First-principles data

[r2SCAN] Ca2Rh3ZnGa4 in P-4m2: average Bader volume per Ca atom = 13.6 Å3, average Bader volume per Rh atom = 23.5 Å3, average Bader volume per Zn atom = 16.3 Å3, average Bader volume per Ga atom = 16.8 Å3
[r2SCAN] cubic AgSi₂₃ in Pm3̄n: average Bader volume per Ag atom = 20.5 Å3, average Bader volume per Si atom = 21.2 Å3
[r²SCAN+U] monoclinic PbTiF₅ in C2/c: average Bader volume per Pb atom = 22.0 Å3, average Bader volume per Ti atom = 8.2 Å3, average Bader volume per F atom = 16.7 Å3
[r2SCAN] tetragonal LaAc(AsO₄)₂ in I4̄m2: average Bader volume per La atom = 18.3 Å3, average Bader volume per Ac atom = 20.6 Å3, average Bader volume per As atom = 7.8 Å3, average Bader volume per O atom = 16.5 Å3
[r2SCAN] orthorhombic Y₂IrPdAl₄ in Amm2: average Bader volume per Y atom = 16.0 Å3, average Bader volume per Ir atom = 37.5 Å3, average Bader volume per Pd atom = 31.6 Å3, average Bader volume per Al atom = 12.8 Å3
[r2SCAN] rhombohedral LaMg₂Au₂Zn₂ in R3̄m: average Bader volume per La atom = 23.5 Å3, average Bader volume per Mg atom = 7.1 Å3, average Bader volume per Au atom = 34.9 Å3, average Bader volume per Zn atom = 19.6 Å3
[r2SCAN] orthorhombic Mg₃Pd₂As₂ in Pbcm: average Bader volume per Mg atom = 6.2 Å3, average Bader volume per Pd atom = 24.1 Å3, average Bader volume per As atom = 28.0 Å3
[r²SCAN+rVV10] orthorhombic C₁₂H₁₂HoNaO₁₂ in C222₁: average Bader volume per Na atom = 8.7 Å3, average Bader volume per Ho atom = 12.4 Å3, average Bader volume per H atom = 4.0 Å3, average Bader volume per C atom = 8.3 Å3, average Bader volume per O atom = 16.3 Å3
[r²SCAN+rVV10] rhombohedral Sr₇PoBr₁₂ in R3̄: average Bader volume per Sr atom = 20.0 Å3, average Bader volume per Po atom = 52.1 Å3, average Bader volume per Br atom = 45.9 Å3
[r2SCAN] CuGa5 in I4/mcm: average Bader volume per Cu atom = 13.7 Å3, average Bader volume per Ga atom = 17.2 Å3
[r2SCAN] orthorhombic Nb₃GeC in Cmcm: average Bader volume per Nb atom = 14.4 Å3, average Bader volume per Ge atom = 19.1 Å3, average Bader volume per C atom = 11.5 Å3
[r2SCAN] tetragonal Pd₂Cu₃ in P4/mmm: average Bader volume per Pd atom = 15.6 Å3, average Bader volume per Cu atom = 11.1 Å3